Simulation summary

At the r2SCAN+U level, Np2Cs3Br9 (R-3c) shows a Br 4p-band center vs. VBM (occupied states) of -2.30 eV.
At the r²SCAN level, TiInSr2S5 (Cmc21) shows a S 3p-band center vs. VBM (occupied states) of -3.29 eV.
At the r2SCAN+U+rVV10 level, ScCoKBr6 (C2) shows a Br 4p-band center vs. VBM (occupied states) of -1.51 eV.
At the r2SCAN+rVV10 level, AuHgTlS2 (P2/c) shows an Au 5d-band center vs. VBM (occupied states) of -3.97 eV, an occupation n_3p per S atom of 4.8 and a S 3p-band center vs. VBM (occupied states) of -3.19 eV.
At the r2SCAN+rVV10 level, NpRbTeSe (R3m) shows a Te 5s-band center vs. VBM (occupied states) of -10.59 eV, an occupation n_5p per Te atom of 4.7, a Te 5p-band center vs. VBM (occupied states) of -2.21 eV, an occupation n_4p per Se atom of 4.8 and a Se 4p-band center vs. VBM (occupied states) of -2.95 eV.
At the r²SCAN level, CuGd3GeS7 (P63) shows a Ge 4s-band center vs. VBM (occupied states) of -10.36 eV, an occupation n_4p per Ge atom of 2.2, an occupation n_3p per S atom of 4.7 and a S 3p-band center vs. VBM (occupied states) of -2.69 eV.
According to r2SCAN+rVV10, ThK2GeTe4 (P2/m) has a Ge 4s-band center vs. VBM (occupied states) of -6.47 eV, an occupation n_4p per Ge atom of 2.0, an occupation n_5s per Te atom of 1.7, a Te 5s-band center vs. VBM (occupied states) of -10.13 eV, an occupation n_5p per Te atom of 4.6 and a Te 5p-band center vs. VBM (occupied states) of -1.59 eV.
According to r2SCAN+rVV10, LaAtBr2 (P21/m) has a Br 4p-band center vs. VBM (occupied states) of -2.63 eV.
According to r2SCAN+rVV10, KCuCm2Se4 (Cmcm) has a centre of the filled Cm 5f band with respect to the valence band maximum of -3.09 eV, an occupation n_4p per Se atom of 4.7 and a Se 4p-band center vs. VBM (occupied states) of -2.61 eV.
According to r2SCAN+rVV10, PuZnKS3 (Cmcm) has a Pu 5f-band center vs. VBM (occupied states) of -0.72 eV, an occupation n_3p per S atom of 4.8 and a S 3p-band center vs. VBM (occupied states) of -3.16 eV.
According to r2SCAN+rVV10, PaHTe2 (R3m) has a Te 5s-band center vs. VBM (occupied states) of -9.95 eV, an occupation n_5p per Te atom of 4.0 and a Te 5p-band center vs. VBM (occupied states) of -1.49 eV.
According to r2SCAN+rVV10, CdPbNa2Te4 (I-4) has a Te 5s-band center vs. VBM (occupied states) of -10.28 eV, an occupation n_5p per Te atom of 4.8 and a Te 5p-band center vs. VBM (occupied states) of -1.49 eV.